Calculated properties

r2SCAN+rVV10 predicts that P4/nmm BaHCl(001) on Fm-3m KCl(100) has an interfacial work of separation of 0.439 J/m^2, a shortest interatomic distance across the interface of 2.94 Å and an interfacial dipole energy of 1.66 eV.

r2SCAN + spin-orbit coupling gives BiCuZrS4 (Imma) (remark: The undoped crystal's own electrons and holes change the coefficient by 10 μV/K or more up to 10¹⁹ per cm³ at 600 K and up to 10²⁰ at 900 K, and the second set's often at heavier doping and lower temperature too. Those values, of which some even have their sign reversed, hang on the gap, and on giving electrons and holes the same relaxation time. r2SCAN usually makes a gap too narrow. HSE06 gives these bands a gap of 0.87 eV) an intrinsic conductivity normalised by the relaxation time τ at room temperature of 0.00064 ×10¹⁸ per Ω m s, an intrinsic conductivity normalised by the relaxation time τ at 600 K of 0.084 ×10¹⁸ per Ω m s and an intrinsic conductivity normalised by the relaxation time τ at 900 K of 0.58 ×10¹⁸ per Ω m s.

r2SCAN+rVV10 shifted to the HSE06 gap predicts that monoclinic Cl1 H2 Lu1 O2 (P21/m) has a static index of refraction (electronic only) of 1.83, a high-frequency dielectric constant ε∞ of 3.35, a 589 nm refractive index of 1.85, a long-wavelength Δn of 0.072, a birefringence at 589 nm of 0.075 and an Abbe no. of 56.

r2SCAN meta-GGA predicts that C on O's site next to S on O's site in beta-Ga2O3 (C2/m) has a metastable (+3/+2) level relative to the valence band maximum of 0.74 eV, a metastable (+2/+1) level relative to the valence band maximum of 1.16 eV and a metastable (+1/0) level relative to the valence band maximum of 0.84 eV.

WC gives HfAgZn4 (P4/mmm) a density of states within about 0.2 eV of the Fermi energy of 0.365 states/eV per atom.

r2SCAN+U gives tetragonal Ca2 Cl2 Cu2 Eu1 O4 (I4/mmm) a ⟨q_Bader⟩(Ca) of 1.61 e, a ⟨q_Bader⟩(Eu) of 1.86 e, a ⟨q_Bader⟩(Cu) of 0.91 e, a ⟨q_Bader⟩(O) of -1.31 e and a ⟨q_Bader⟩(Cl) of -0.82 e.

r2SCAN + spin-orbit coupling predicts that holes in the valence band of orthorhombic Ag2 Bi1 O3 (Pnn2) (remark: The undoped crystal's own electrons and holes change the coefficient by 10 μV/K or more up to 10¹⁹ per cm³ at 900 K, and the second set's often at heavier doping and lower temperature too. Those values hang on the gap, and on giving electrons and holes the same relaxation time. r2SCAN usually makes a gap too narrow. HSE06 gives these bands a gap of 1.50 eV) has a maximum power factor per unit relaxation time (PF/τ) at room temperature of 5.0 ×10¹⁰ W/(m K² s), a maximum power factor per unit relaxation time (PF/τ) at 600 K of 14 ×10¹⁰ W/(m K² s) and a maximum power factor per unit relaxation time (PF/τ) at 900 K of 21 ×10¹⁰ W/(m K² s).

r2SCAN+U gives the (001) surface of monoclinic Ni2 O7 V2 (P21/c) (top layer O (out of NiVO), then a half-occupied layer of O, NiV (out of NiVO) and O, from the bulk band edges) a surface electron affinity of 5.41 eV.

r2SCAN meta-GGA gives the (001) surface of tetragonal Lu2 O7 Si2 (P41212) a valence band maximum below the vacuum level of 6.00 eV.

DFT (PBEsol) gives monoclinic As4 Ba4 In1 Tl3 (Cm) a B0 of 36 GPa.

DFT (PBEsol) gives SrLaCo (Cmcm) a frequency of the lowest Γ-point optical mode (negative values denote imaginary frequencies) of 43.35 1/cm.

r2SCAN meta-GGA predicts that orthorhombic Cu1 Ga4 Ir1 Sc2 (Amm2) has an EFG tensor eigenvalue Vzz for Cu of 2.96 ×10²¹ V/m², a η of the EFG at Cu of 0.34, a size of the Cu NMR quadrupolar coupling CQ of 15.7 MHz and a highest-frequency Cu NQR line of 8.02 MHz.

BEEF-vdW predicts that paramelaconite (Cu4O3) has a heat of formation of -0.51 eV atom⁻¹.

r2SCAN meta-GGA predicts that monoclinic Ir2 Sr3 Zn4 (C2/m) has an unscreened Drude plasma frequency ħω_p of 3.19 eV, a lowest of the three principal unscreened plasma energies of 2.56 eV, a lowest-energy plasmon of 11.59 eV, a plasmonic figure of merit −ε′/ε″ at 633 nm of 0.23, a solar energy absorption of an opaque layer of 43 % and a VLT (10 nm film) of 30 %.

r2SCAN meta-GGA predicts that orthorhombic B4 Hf1 Ni2 (Immm) has a size of the Ni NMR quadrupolar coupling CQ of 10.7 MHz and a highest-frequency Ni NQR line of 5.77 MHz.

MS-PBEl predicts that orthorhombic Al1 Mg1 Zr6 (Amm2) has a density of states within about 0.4 eV of the Fermi energy of 0.900 states/eV per atom.

r2SCAN meta-GGA gives trigonal O6 Sr1 Te1 V1 (P-31c) an elastic stiffness constant C11 of 235 GPa, an elastic stiffness constant C12 of 122 GPa, an elastic stiffness constant C13 of 52.2 GPa, an elastic stiffness constant C33 of 111 GPa, an elastic stiffness constant C44 of 38.3 GPa and an elastic stiffness constant C15 of 19.8 GPa.

r2SCAN meta-GGA gives tetragonal Ga3 La2 Pt4 Sb1 (P-4m2) a size of the Sb NMR quadrupolar coupling CQ of 154 MHz and a highest-frequency Sb NQR line of 46.3 MHz.

HSE06 hybrid DFT gives the vacancy-zinc pair (V_In–Zn_In) in zinc-blende InP (remark: Zn_In–v_In(0) can rearrange into a lower defect; the host may rearrange around Zn_In–v_In(0); Zn_In–v_In can rearrange into a lower defect) a (0/-3) level relative to the valence band maximum of 1.22 eV and a (0/-3) level's depth below the conduction band minimum of 0.13 eV.

r2SCAN meta-GGA predicts that cubic Al1 Au1 Ni1 Ti1 (F-43m) has a volume of 14.6 Å³/atom.

r2SCAN meta-GGA predicts that tetragonal ordered Hf0.5Zr2Ti0.5Si2 (P4/m) has a size of the spin moment per titanium atom with spin-orbit interaction included of 0.83 μ_B.

r2SCAN with HSE06 band edges gives an oxygen self-interstitial (O_i) in rhombohedral Al2 B2 Ba1 O7 (R32) a (+1/0) level relative to the valence band maximum of 0.87 eV, a (+1/0) level's depth below the conduction band minimum of 5.51 eV, a (0/-1) level relative to the valence band maximum of 3.06 eV, a (0/-1) level's depth below the conduction band minimum of 3.32 eV, a (-1/-2) level relative to the valence band maximum of 3.57 eV and a (-1/-2) level's depth below the conduction band minimum of 2.81 eV.

r2SCAN with HSE06 band edges gives arsenic at the aluminum position (As_Al) in wurtzite AlN (under the most favorable growth conditions for the defect) a formation energy at the VBM for charge state +2 of -2.06 eV, a formation energy at the VBM for charge state +1 of 1.40 eV, a formation energy at the VBM for charge state 0 of 4.52 eV, a formation energy at the VBM for charge state -1 of 9.16 eV, a formation energy at the VBM for charge state -2 of 13.82 eV and a formation energy at the VBM for charge state -3 of 19.48 eV.

HSE06 hybrid DFT gives rhombohedral Cl12 Fr4 Mn1 Sb2 (R-3m) a maximum absolute site-projected moment within Mn spheres of 4.47 μ_B.

r2SCAN+U gives CuMg30FeO32 (P4/mmm) a number of electrons in occupied 3d states per Cu atom of 9.3, an occupied Cu 3d band centre relative to the VBM of -3.18 eV, a number of electrons in occupied 3d states per Fe atom of 6.2, an occupied Fe 3d band centre relative to the VBM of -3.35 eV, a number of electrons in occupied 2p states per O atom of 5.5 and an occupied O 2p band centre relative to the VBM of -4.05 eV.

r2SCAN+rVV10 with HSE06 band edges predicts that TiN (100) [Fm-3m] on K2O (111) [Fm-3m] (remark: this method failed a lab check: a barrier's change between two metals on one substrate) has a φBn of 2.36 eV and a φBp of 0.850 eV.

r2SCAN meta-GGA predicts that monoclinic Au5 Cs6 I1 (C2/m) has a ⟨q_Bader⟩(Cs) of 0.80 e, a ⟨q_Bader⟩(Au) of -0.79 e and a ⟨q_Bader⟩(I) of -0.80 e.

fully quasi-harmonic phonons in HSE06 (with r2SCAN's k-mesh correction) gives MgZrO3 (R3c) a directionally averaged coefficient of linear thermal expansion at room temperature from HSE06 within the full quasiharmonic approximation of 8.2 ×10⁻⁶ K⁻¹.

r2SCAN+rVV10 gives Sr5P4 (Cmce) a Sr phonon band center of 113 1/cm and a P phonon band center of 209 1/cm.

r2SCAN meta-GGA gives BaCaCuSi3 (Fmmm) a CIELAB lightness L* of 69, a color coordinate a* of -2, a b* value of -2 and a chroma in the CIE L*a*b* colour space of 3.

HSE06 hybrid DFT predicts that ScIn2B2N5 (R3m) has a density of 5.373 g/cm^3, a mean nearest-neighbour distance of 1.806 Å, a lattice constant a of 3.150 Å, a lattice parameter c of 39.51 Å and an average of the 4 shortest interatomic distances from the B site of 1.790 Å.

DFT (PBEsol) predicts that orthorhombic Hf2 N3 Ru1 (Immm) (in the unit cell of Hf2NbN3) has a density of states within about 0.2 eV of the Fermi energy of 0.248 states/eV per atom.